Compound	Space group	Case	Functional	Remark	Highest Γ-point phonon frequency [1/cm]
B19 TiPt	Pmma	+4.5% uniaxial strain along [001]	HSE12s+SOC	without LO-TO splitting	272